crystal & symmetry & theory & remark & result \\
\hline
La$_2$Mg$_6$Sn$_3$ & P$\bar{6}$2m, no. 189 & DFT (r2SCAN) & metallic, and in good metals electrons carry most of the heat & Pugh's ductility index (B/G) 1.44; P-wave velocity V$_P$ 4.62 km s⁻¹; shear sound velocity 2.78 km s⁻¹; mean sound velocity v$_m$ 3.07 km s⁻¹; Debye temp. 307 K; κ$_L$,min 0.64 W m-1 K-1 \\
PdPt$_3$Si$_4$ & Pm, no. 6 & DFT (r2SCAN) & - & average QTAIM atomic volume of Pd 16.5 Å^3; average QTAIM atomic volume of Pt 19.8 Å^3; average QTAIM atomic volume of Si 11.0 Å^3 \\